{"compound": "CrSb(SeO3)4", "space_group": "P21/c", "method": "HSE06", "sizes of the largest moments within atomic spheres (Cr) [μB]": 2.45}